monoclinic HfO2 [P21/c], Mg on Hf's site next to Si on Hf's site
functional: HSE
remark: the host may rearrange around Mg_Hf–Si_Hf(+1); a lower state of Mg_Hf–Si_Hf(+1) may be missing; the host may rearrange around Mg_Hf(+2)
E_b for Fermi level at the host's own trapped hole's level (positive = bound): 0.69 eV